Computed values

Formula  Space group  Case  Theory  Result  measured
Bi2Ge2AsTe5  R-3m, no. 166  -  r²SCAN+D4  density 7.10 g/cm³; energy above competing phases 64 meV/atom; states at Fermi level 0.04 per eV per atom  -
NH4Br3  Pnma, no. 62  -  r²SCAN+D4  density 3.15 g/cm³; energy above competing phases -21 meV/atom  -
B1 sodium fluoride  -  biaxially strained by -0.5% in the (001) plane  DFT (PBEsol)  density 2.804 g/cm³; mean distance to the nearest neighbour 2.311 Å; shortest distance from F to its first shell of neighbours 2.311 Å; longest distance from F to its first shell of neighbours 2.328 Å; strain normal to the (001) plane 0.214 %  unstrained NaF (villiaumite, Fm-3m): density 2.8 g/cm³ (from specific gravity)
Li7Si2  P6/mmm  -  r2SCAN meta-GGA  density 1.31 g/cm³; cohesive energy 2.48 eV/atom; states at Fermi level 0.191 per eV per atom  Li7Si2 (Pbam): density 1.292 g/cm³
CaCd3  Pm-3m, no. 221  -  DFT (PBE)  density 6.14 g/cm³; energy above competing phases 35 meV/atom; cohesive energy 1.28 eV/atom; states at Fermi level 0.54 per eV per atom  -
CrP2O6  C2/m, no. 12  -  r²SCAN+U  density 2.89 g/cm³  -
Na2PtSe2  Cmc21, no. 36  -  vdW-DF-cx  density 5.87 g/cm³; energy above competing phases -25 meV/atom  -
YRh6As4  P-6m2, no. 187  -  r2SCAN meta-GGA  density 9.77 g/cm³; energy above competing phases 6 meV/atom; cohesive energy 5.14 eV/atom; states at Fermi level 0.49 per eV per atom  -
Li2MgCl4  Cmc21, no. 36  -  DFT (PBEsol)  density 1.82 g/cm³  -
Sr2EuWO6  P21/c, no. 14  -  r2SCAN meta-GGA  density 6.94 g/cm³; energy above competing phases -6 meV/atom; cohesive energy 6.08 eV/atom; states at Fermi level 0.15 per eV per atom  -
Li2Mn7Bi8  P-3m1, no. 164  -  r²SCAN+rVV10  density 8.87 g/cm³; cohesive energy 2.90 eV/atom; states at Fermi level 0.301 per eV per atom  -
Zn3BeS4  Pmm2  -  r2SCAN meta-GGA  density 3.81 g/cm³; energy above competing phases 19 meV/atom; cohesive energy 3.53 eV/atom  -
K2NbVCl6  P-3m1, no. 164  -  r²SCAN+rVV10  density 2.94 g/cm³; energy above competing phases 93 meV/atom; cohesive energy 3.98 eV/atom  -
CaPd2Zn2  I4/mmm, no. 139  -  r2SCAN meta-GGA  density 6.96 g/cm³; cohesive energy 3.22 eV/atom; states at Fermi level 0.399 per eV per atom  -
NaCaBO3  P63/mmc, no. 194  -  r2SCAN meta-GGA  density 2.61 g/cm³; cohesive energy 5.70 eV/atom  -
lithium tetrahydroberyllate  Pmn21, no. 31  -  r2SCAN meta-GGA  density 0.68 g/cm³; energy above competing phases 12 meV/atom; cohesive energy 2.67 eV/atom  -
Y2Ni2In  Cmmm  -  r²SCAN+rVV10  density 6.78 g/cm³; energy above competing phases -30 meV/atom; cohesive energy 4.76 eV/atom; states at Fermi level 0.52 per eV per atom  -
Li3VS4  I-42m, no. 121  -  r²SCAN+rVV10  density 2.05 g/cm³; energy above competing phases 29 meV/atom; cohesive energy 3.99 eV/atom  -
KAgTe  P63/mmc  -  r²SCAN+rVV10  density 4.95 g/cm³; energy above competing phases -32 meV/atom; cohesive energy 2.94 eV/atom  -
hexagonal Laves phase LaOs2  -  -  r2SCAN meta-GGA  density 15.00 g/cm³; energy above competing phases 55 meV/atom; cohesive energy 6.78 eV/atom; states at Fermi level 0.95 per eV per atom  -
HfZrAuZn  P4/nmm, no. 129  -  r2SCAN meta-GGA  density 11.47 g/cm³; cohesive energy 4.58 eV/atom; states at Fermi level 0.519 per eV per atom  -
Li6AgCl8  Fm-3m, no. 225  -  r2SCAN meta-GGA  density 2.63 g/cm³; energy above competing phases 22 meV/atom; cohesive energy 3.26 eV/atom; states at Fermi level 0.28 per eV per atom  -
δ-aluminum oxide hydroxide  Pmn21, no. 31  -  r²SCAN+rVV10  density 3.56 g/cm³; energy above competing phases 22 meV/atom; cohesive energy 5.47 eV/atom  density 3.533 g/cm³ (δ)
BaVO3  I4/mcm, no. 140  -  r²SCAN+U  density 6.30 g/cm³  -